Al$_2$AsSb (space group P$\bar{4}$m2, no. 115)
functional: SCAN+rVV10
unit cell volume (4 atoms): 103.4 Å³

GaB$_3$N$_3$As (space group Pmm2, no. 25)
functional: GFN1-xTB (tight binding)
cell volume: 95.52 Å³
number of formula units Z: 1
volume per atom: 11.94 Å³

Ga$_2$Al$_2$As$_2$PSb (space group P2, no. 3)
functional: r2SCAN+SOC
volume of the unit cell (8 atoms): 189.4 Å³
volume per atom: 23.67 Å³

Zr$_2$N (space group P4$_2$/mnm, no. 136)
functional: SevenNet-l3i5 (machine-learned potential)
unit cell volume (6 atoms): 98.11 Å³

TaIrCoAl (space group R3m)
functional: MACE-MPA-0 (machine-learned potential)
unit-cell volume (hexagonal axes): 170.6 Å³
number of formula units Z: 3

SnSSe (space group I2$_1$2$_1$2$_1$, no. 24)
functional: GGA-PBEsol
unit cell volume: 348.5 Å³
number of atoms in the cell: 12
volume per atom: 29.04 Å³

WNb$_3$ (space group P4/mmm, no. 123)
functional: revPBE
volume of the unit cell: 71.19 Å³
number of atoms in the cell: 4

Ga$_3$AlN$_3$Sb (space group R3m, no. 160)
functional: PET-OMat-S (machine-learned potential)
volume of the conventional unit cell (hexagonal axes, Z = 3): 366.3 Å³
volume per atom: 15.26 Å³

Al$_7$P$_3$Sb$_2$As$_2$ (space group P1, no. 1)
functional: GFN1-xTB (tight binding)
cell volume: 310.8 Å³
number of atoms in the cell: 14

CsY$_{16}$Ni$_{14}$Bi$_{14}$Te$_4$ (space group Pm, no. 6)
functional: r2SCAN+rVV10
conventional cell volume (49 atoms): 1242 Å³
volume per atom: 25.35 Å³

Au$_2$CdSiSe$_4$ (space group Pmn2$_1$, no. 31)
functional: GGA-PBEsol
unit cell volume: 390.6 Å³
number of formula units Z: 2
volume per atom: 24.41 Å³

GeSb2SeTe3 (space group Imm2)
functional: LDA
volume of the unit cell (Z = 2): 405.6 Å³

Sn$_2$ZrGe$_3$Se$_{12}$ (space group P1, no. 1)
functional: r²SCAN
cell volume: 539.1 Å³
number of formula units Z: 1

Fe$_3$NiN$_4$ (space group P$\bar{4}$3m, no. 215)
functional: r²SCAN
volume of the conventional unit cell: 75.52 Å³
number of atoms in the cell: 8
volume per atom: 9.440 Å³

Li$_2$SiTe$_3$ (space group P31m, no. 157)
functional: GGA-PBEsol
unit-cell volume: 334.8 Å³
number of formula units Z: 2

Zr2PtNi (space group P21/m)
functional: MACE-MPA-0 (machine-learned potential)
cell volume: 145.7 Å³
number of formula units Z: 2